Computed values

Q: What does r²SCAN give for Ru2 Ta1 Zn1 (P4/mmm)?
A: The shear modulus μ is 106 GPa, the Young's modulus E is 276 GPa, the transverse contraction ratio is 0.31, the crystal density is 12.8 g/cm³, the bulk modulus is 240 GPa and the universal anisotropy index A^U is 0.11.

Q: What does r²SCAN+rVV10 give for glassy 57.3SiO$_2$-20.8CaO-17.7ZrO$_2$-4.2B$_2$O$_3$ (mol%) (remark: a learned potential made the glass)?
A: The specific heat capacity in the harmonic approximation at 500 K is 0.826 J/g·K and the specific heat capacity in the harmonic approximation at 600 K is 0.872 J/g·K.